Calculated properties

## AgCuO2 in P6_3/mmc, No. 194
r2SCAN+U with the gap of HSE06, with independent particles results
film's extinction coefficient k at 365 nm: 2.31
film's refractive index n at 365 nm: 2.50

## Ta8WRe3Au12 in P4mm, No. 99
r2SCAN, with independent particles results
film's extinction coefficient k at 365 nm: 3.20
film's refractive index n at 365 nm: 3.39

## TiWRe2 in R-3m, No. 166
r2SCAN, with independent particles results
film's extinction coefficient k at 365 nm: 3.06
film's refractive index n at 365 nm: 3.87

## Cu2ZnGeTe3S in Cm, No. 8
r2SCAN+rVV10, with independent particles results
film's extinction coefficient k at 365 nm: 1.37
film's refractive index n at 365 nm: 3.37